First-principles data

hexagonal HfPdZn$_4$ (P6/mmm, hexagonal) by DFT (r2SCAN) -> unscreened plasma energy of free electrons 4.79 eV, least unscreened plasma energy over polarisations 4.49 eV, lowest plasmon 14.38 eV, plasmonic quality −ε1/ε2 at 633 nm 0.10, sunlight absorbed by an opaque piece 41 %, daylight through a 10 nm film 30 %
Pt9Ga2Sn (P4/mmm) by DFT (r2SCAN) -> unscreened plasma energy of free electrons 2.70 eV, least unscreened plasma energy over polarisations 1.99 eV, lowest plasmon 21.31 eV, sunlight absorbed by an opaque piece 40 %, daylight through a 10 nm film 9 %, width of hyperbolic range 0.00 eV
Y2RuAg2 (I4/mmm) by DFT (r2SCAN) -> unscreened plasma energy of free electrons 3.60 eV, least unscreened plasma energy over polarisations 3.35 eV, lowest plasmon 10.68 eV, plasmonic quality −ε1/ε2 at 633 nm 0.20, sunlight absorbed by an opaque piece 42 %, daylight through a 10 nm film 31 %
Sc5Sb4As (I4/mmm) by DFT (r2SCAN) -> unscreened plasma energy of free electrons 2.28 eV, lowest plasmon 15.88 eV, sunlight absorbed by an opaque piece 56 %, daylight through a 10 nm film 29 %, width of hyperbolic range 0.00 eV, mean interband ε2 from 800 to 2500 nm 11
hexagonal In$_5$La$_4$ (P6$_3$/mcm, hexagonal) by DFT (r2SCAN) -> unscreened plasma energy of free electrons 2.39 eV, least unscreened plasma energy over polarisations 2.09 eV, lowest plasmon 11.67 eV, plasmonic quality −ε1/ε2 at 633 nm 0.51, sunlight absorbed by an opaque piece 36 %, daylight through a 10 nm film 27 %
orthorhombic Al$_5$Ir$_6$Nb (Immm, orthorhombic) by DFT (r2SCAN) -> unscreened plasma energy of free electrons 4.60 eV, least unscreened plasma energy over polarisations 2.29 eV, sunlight absorbed by an opaque piece 46 %, daylight through a 10 nm film 24 %, width of hyperbolic range 0.36 eV, mean interband ε2 from 800 to 2500 nm 21
tetragonal Mn$_2$RuTi$_3$ (P4/mmm, tetragonal) by DFT (r2SCAN) -> unscreened plasma energy of free electrons 4.43 eV, least unscreened plasma energy over polarisations 3.48 eV, lowest plasmon 10.59 eV, sunlight absorbed by an opaque piece 43 %, daylight through a 10 nm film 21 %, width of hyperbolic range 0.00 eV
hexagonal Au$_6$CaSr$_2$ (P6/mmm, hexagonal) by DFT (r2SCAN) -> unscreened plasma energy of free electrons 5.27 eV, least unscreened plasma energy over polarisations 4.20 eV, lowest plasmon 7.76 eV, plasmonic quality −ε1/ε2 at 633 nm 0.35, sunlight absorbed by an opaque piece 43 %, daylight through a 10 nm film 45 %
trigonal AlBa$_3$O$_9$Sn$_2$ (P-3m1, trigonal) by DFT (r2SCAN) -> unscreened plasma energy of free electrons 1.30 eV, least unscreened plasma energy over polarisations 1.16 eV, lowest plasmon 0.94 eV, width of clear window above plasmon 0.24 eV, sunlight absorbed by an opaque piece 87 %, daylight through a 10 nm film 97 %
tetragonal Al$_5$CuW$_2$ (P4/mmm, tetragonal) by DFT (r2SCAN) -> unscreened plasma energy of free electrons 2.08 eV, least unscreened plasma energy over polarisations 1.82 eV, lowest plasmon 18.87 eV, sunlight absorbed by an opaque piece 52 %, daylight through a 10 nm film 20 %, width of hyperbolic range 0.00 eV
monoclinic GePd$_8$Sb$_2$ (C2/m, monoclinic) by DFT (r2SCAN) -> unscreened plasma energy of free electrons 4.52 eV, least unscreened plasma energy over polarisations 3.56 eV, lowest plasmon 13.50 eV, plasmonic quality −ε1/ε2 at 633 nm 0.33, sunlight absorbed by an opaque piece 39 %, daylight through a 10 nm film 30 %
monoclinic Al$_2$Au$_7$Cu$_2$ (C2/m, monoclinic) by DFT (r2SCAN) -> unscreened plasma energy of free electrons 6.23 eV, least unscreened plasma energy over polarisations 5.53 eV, plasmonic quality −ε1/ε2 at 633 nm 1.4, sunlight absorbed by an opaque piece 26 %, daylight through a 10 nm film 39 %, width of hyperbolic range 0.00 eV
tetragonal Al$_3$Ba$_2$Ga$_4$Mg (P-4m2, tetragonal) by DFT (r2SCAN) -> unscreened plasma energy of free electrons 3.68 eV, least unscreened plasma energy over polarisations 2.25 eV, lowest plasmon 11.81 eV, sunlight absorbed by an opaque piece 42 %, daylight through a 10 nm film 17 %, width of hyperbolic range 0.00 eV
tetragonal Hf$_4$NbRu$_5$ (P4/mmm, tetragonal) by DFT (r2SCAN) -> unscreened plasma energy of free electrons 3.72 eV, least unscreened plasma energy over polarisations 2.91 eV, lowest plasmon 15.49 eV, sunlight absorbed by an opaque piece 45 %, daylight through a 10 nm film 19 %, width of hyperbolic range 0.00 eV
hexagonal B$_4$TaU (P6/mmm, hexagonal) by DFT (r2SCAN) -> unscreened plasma energy of free electrons 3.53 eV, sunlight absorbed by an opaque piece 40 %, daylight through a 10 nm film 18 %, mean interband ε2 from 800 to 2500 nm 50
orthorhombic Au$_4$GaLa (Cmcm, orthorhombic) by DFT (r2SCAN) -> unscreened plasma energy of free electrons 4.60 eV, least unscreened plasma energy over polarisations 3.50 eV, lowest plasmon 11.74 eV, plasmonic quality −ε1/ε2 at 633 nm 0.77, sunlight absorbed by an opaque piece 33 %, daylight through a 10 nm film 33 %